DFT results

HfGe₂ in No. 63 | DFT (r2SCAN) | density of electronic states at ε_F: 0.26 per eV per atom
Tl3AlCr2Se6 in C2/m | DFT (r2SCAN) | density of electronic states at ε_F: 0.044 per eV per atom
Mg₂Hf₂Zr in No. 139 | DFT (r2SCAN) | density of electronic states at ε_F: 0.66 per eV per atom
CrMnRu in No. 74 | DFT (r2SCAN) | density of electronic states at ε_F: 0.91 per eV per atom
Mg₄RhPtSn₂ in No. 187 | DFT (r2SCAN) | density of electronic states at ε_F: 0.16 per eV per atom
Ti₃Ta₂Mo₃ in No. 71 | DFT (r2SCAN) | density of electronic states at ε_F: 1.23 per eV per atom
YNiRuSi₂ in No. 119 | DFT (r2SCAN) | density of electronic states at ε_F: 0.47 per eV per atom
Cr₃Rh₄Ga in No. 139 | DFT (r2SCAN) | density of electronic states at ε_F: 0.99 per eV per atom
CaMg₂In₉ in No. 123 | DFT (r2SCAN) | density of electronic states at ε_F: 0.42 per eV per atom
Tm5NiPb3 in P63/mcm | DFT (r2SCAN) | density of electronic states at ε_F: 0.69 per eV per atom
Y₃Mg₃Ir₂Cu in No. 189 | DFT (r2SCAN) | density of electronic states at ε_F: 0.62 per eV per atom
Mg₂Ir₂Ge in No. 71 | DFT (r2SCAN) | density of electronic states at ε_F: 0.38 per eV per atom
La₇Sn in No. 225 | DFT (r2SCAN) | density of electronic states at ε_F: 1.22 per eV per atom
V₂RhIr in No. 38 | DFT (r2SCAN) | density of electronic states at ε_F: 0.39 per eV per atom
TiAuZnAl in Pmmm | DFT (r2SCAN) | density of electronic states at ε_F: 0.47 per eV per atom
Sc6Rh7Al16 in Fm-3m | DFT (r2SCAN) | density of electronic states at ε_F: 0.47 per eV per atom
Y₄BCl₅ in No. 12 | r2SCAN+rVV10 | density of electronic states at ε_F: 0.35 per eV per atom
Sr₃Ca₂Pd₂ in No. 12 | DFT (r2SCAN) | density of electronic states at ε_F: 0.43 per eV per atom
SrRu₂C₂ in No. 70 | DFT (r2SCAN) | density of electronic states at ε_F: 0.18 per eV per atom
SmNiSi₃ in No. 65 | DFT (r2SCAN) | density of electronic states at ε_F: 0.24 per eV per atom
Ag₆ThBr₁₂ in No. 148 | r2SCAN+rVV10 | density of electronic states at ε_F: 0.29 per eV per atom
Ba₂Pt₅B₄ in No. 12 | DFT (r2SCAN) | density of electronic states at ε_F: 0.20 per eV per atom
Ba2PdGe2 in C2/m | DFT (r2SCAN) | density of electronic states at ε_F: 0.42 per eV per atom
CaY₂Sc in No. 123 | DFT (r2SCAN) | density of electronic states at ε_F: 0.46 per eV per atom